Calculated properties

r²SCAN run on SrZrN2 (space group P4/nmm) finished: bulk modulus B = 116 GPa
r²SCAN run on BaBrHO (space group Pnma, #62) finished: bulk modulus B = 25 GPa
r²SCAN run on B2Hf2Zn (space group Cmmm, #65) finished: bulk modulus B = 172 GPa
r²SCAN run on MgO3Sn (space group R3c, #161) finished: bulk modulus B = 175 GPa
MACE-MPA-0 (machine-learned potential) run on Mo2Ta3W (space group P4/mmm, #123) finished: bulk modulus B = 281 GPa
r²SCAN run on B4Ca3N3Ni4 (space group I4/mmm, #139) finished: bulk modulus B = 152 GPa
r²SCAN run on Ba2Ge4IrRh3 (space group P-4m2, #115) finished: bulk modulus B = 73 GPa
r²SCAN+rVV10 run on ReSeTe (space group F-43m, #216) finished: bulk modulus B = 86 GPa